Computed values

r2SCAN+U gives B2 O6 Rb1 U1 (space group R-3, rhombohedral) an electron density of states mass of 2.5 m_e, an effective density of conduction states at 300 K of 9.8e+19 per cm³, a distance to the next conduction band of its spin of 0.13 eV, a hole density of states mass of 35 m_e, an effective density of valence states at 300 K of 5.3e+21 per cm³ and a distance to the next valence band of its spin of 0.53 eV.
PBEsol predicts that the (11-20) facet of ordered In0.2Al0.8As0.2Sb0.8 (space group R3m, rhombohedral) (d_slab = 4.3 Å) has a surface ionization energy of 5.19 eV.
r2SCAN predicts that Ba1 Nb10 O19 Si1 (space group P63, hexagonal) has an electron mass (in the ab plane) of 14 m_e and an electron mass (along c) of 7.3 m_e.
r2SCAN+U gives K1 Ni1 O9 P3 (space group R3, rhombohedral) an effective density of valence states at 300 K of 1.4e+21 per cm³, a distance to the next valence band of its spin of 0.00 eV and a distance to the valence top of the other spin of 0.01 eV.